Calculated properties

NaCl-type calcium selenide, -1% (001) biaxial strain
functional: PBE
hole mass (harmonic mean over directions): 0.385 m_e

LiF in Fm-3m, +1% uniaxial strain along [001]
functional: WC
remark: doubtful
hole mass (harmonic mean over directions): 2.278 m_e

strontium zinc nitride Sr2ZnN2 in #139, under biaxial strain of +2.25% in the (001) plane, other dimensions fixed
functional: PBEsol
remark: doubtful
hole mass (harmonic mean over directions): 0.789 m_e

CsPbIClBr in #47
functional: PBE
hole mass (harmonic mean over directions): 0.185 m_e

strontium tin oxide Sr3Sn2O7 in #139
functional: PBE
hole mass (harmonic mean over directions): 1.346 m_e

antifluorite rubidium selenide
functional: GLLB-SC
hole mass (harmonic mean over directions): 3.167 m_e

GaAl3Sb4 in P3m1
functional: mBJ
hole mass (harmonic mean over directions): 0.215 m_e

zinc-blende ZnSe
functional: PBE
hole mass (harmonic mean over directions): 0.218 m_e
shear modulus (Hill average): 27.18 GPa
Young's modulus (Hill average): 70.34 GPa
elastic constant C11: 79.77 GPa
elastic constant C12: 45.48 GPa
expt.: hole mass 0.6 m_e (zincblende), shear modulus 29.1 GPa, Young's modulus 67.2 GPa (cubic), C11 80.96 GPa (single crystal), C12 49.8 GPa (cubic)

chalcopyrite lithium gallium telluride, at 2 gigapascals
functional: PBEsol
hole mass (harmonic mean over directions): 0.325 m_e
shear modulus (Hill average): 12.04 GPa
Young's modulus (Hill average): 32.68 GPa
elastic constant C11: 48.92 GPa
elastic constant C12: 29.01 GPa

Sn4SSe7 in #5
functional: PBE
hole mass (harmonic mean over directions): 0.561 m_e

GeSb2Se2Te2 in #160
functional: rev-vdW-DF2
remark: doubtful: the gap is so narrow that the bands may be inverted
hole mass (harmonic mean over directions): 0.222 m_e

indium aluminum phosphide In2AlP3 in #44
functional: PBEsol
hole mass (harmonic mean over directions): 0.223 m_e
shear modulus (Hill average): 36.37 GPa
Young's modulus (Hill average): 93.58 GPa
Poisson's ratio (Hill average): 0.286
Vickers hardness (empirical estimate): 5.492 GPa